Computed values

With r²SCAN, we obtain for trigonal Ra₃Si₆O₉N₄ (P3) a m_h (∥ ab) of 5.2 mₑ and a hole effective mass along [001] of 10 mₑ.

Calculations on trigonal PdHg₂Cs₃F₉ (P3̄m1) with r²SCAN yield a m_h (∥ ab) of 1.1 mₑ and a hole effective mass along [001] of 1.3 mₑ.

Calculations on Sr3BiMn2Ti2O12 (C2/m) with r2SCAN+U yield a [101̄] hole mass of 0.44 mₑ, a hole effective mass along the b axis of 12 mₑ and a [101] hole mass of 18 mₑ.

Calculations on C8H4O4Sn (C2) with r2SCAN+rVV10 yield a hole effective mass along the b axis of 3.0 mₑ and a hole effective mass along a of 6.1 mₑ.

Calculations on trigonal TaAgTeO₆ (P3̄1c) with r²SCAN yield a m_h (∥ ab) of 2.5 mₑ and a hole effective mass along [001] of 1.6 mₑ.

Calculations on Lu5Os2O12 (C2/m) with r²SCAN yield a hole effective mass along a of 7.1 mₑ and a hole effective mass along the b axis of 9.4 mₑ.

Calculations on rhombohedral WBe₂TlF₈ (R3̄) with r2SCAN+U yield a m_h (∥ ab) of 8.7 mₑ.

Calculations on Li3TlCl6 (R3) with r²SCAN yield a m_h (∥ ab) of 3.9 mₑ and a hole effective mass along [001] of 2.9 mₑ.

Calculations on Ca2YbSbO6 (Pc) with r²SCAN yield a hole effective mass along a* of 10 mₑ, a hole effective mass along the b axis of 13 mₑ and a hole effective mass along [001] of 16 mₑ.

With r²SCAN, we obtain for Ga4TiO8 (C2/m) a hole effective mass m_h* at 3° from the (001) normal of 3.5 mₑ, a hole effective mass along the b axis of 4.4 mₑ and a hole eff. mass (3° from a) of 14 mₑ.

Calculations on rhombohedral ZrLa₃K₃Se₈ (R3̄m) with r2SCAN+rVV10 yield a m_h (∥ ab) of 0.79 mₑ and a hole effective mass along [001] of 5.9 mₑ.

With r2SCAN+rVV10, we obtain for Cs5P5Se12 (P-4) a m_h (∥ ab) of 1.1 mₑ and a hole effective mass along [001] of 5.3 mₑ.

Calculations on monoclinic KV₂P₃O₁₂ (Cc) with r2SCAN+U yield a hole eff. mass (2° from a) of 8.2 mₑ, a hole effective mass m_h* at 2° from the (001) normal of 27 mₑ and a hole effective mass along the b axis of 34 mₑ.

Calculations on triclinic C₁₆H₂₀FNO₂ (P1) with r2SCAN+rVV10 yield a hole eff. mass (6° from a) of 16 mₑ.

With r2SCAN+rVV10, we obtain for triclinic C₁₅H₁₃ClN₂O₂ (P1̄) a hole effective mass along [001] of 2.3 mₑ and a m*_h (16° off [110]) of 7.9 mₑ.

With r2SCAN+rVV10, we obtain for orthorhombic Zn₄CdTe₄S (Imm2) a hole effective mass along a of 0.16 mₑ, a hole effective mass along [001] of 0.61 mₑ and a hole effective mass along the b axis of 28 mₑ.